Compound; Space group; Theory; Density of states at the Fermi energy [per eV per atom]
Mg₂In₅Bi₅; C2/m; r2SCAN+rVV10; 0.32
SrZn₂InAl; I4mm; r2SCAN; 0.35
kingstonite (Rh₃S₄); C2/m; r2SCAN; 0.21
FeNi5Zn2; I4/mmm; r2SCAN; 0.36
Ti₂Co₂Au; P4/mbm; r2SCAN; 0.60
Sc₄BiSbTe₂; P2/m; r2SCAN+rVV10; 0.54
Y₂Au₂Al₃; C2/m; r2SCAN; 0.30
ordered TiTe₀.₅S₁.₅; Pm; r2SCAN+rVV10; 0.24
Ba₃Pd₄Cu₄; I4̄3m; r2SCAN; 0.13
Pd₃PtCu₄; P4/mmm; r2SCAN; 0.55
Ta₅GaSi₂; I4/mcm; r2SCAN; 0.20
IrZnGa4; I4/mcm; r2SCAN; 0.40
Ru₅ZnSi₄; P4/mmm; r2SCAN; 0.31
Sc₂Hf₃Al; Cmmm; r2SCAN; 1.02
Y₆Ge₂As₃Te; C2/m; r2SCAN+rVV10; 0.30
La6NiIr2; P21/c; r2SCAN; 1.02
TiRhPtAl; I4̄m2; r2SCAN; 0.22
CaCu₃Zn₂; Cmcm; r2SCAN; 0.41
Cu14ZnGa; Amm2; r2SCAN; 0.31
ZrRuRhGa; F4̄3m; r2SCAN; 0.068
Hf₄C₃; R3̄m; r2SCAN; 0.37
Ba2Ga2Al; C2/m; r2SCAN; 0.46
TmMn2; P63/mmc; r2SCAN; 0.73
Ta₅V₅Si₆; Amm2; r2SCAN; 0.53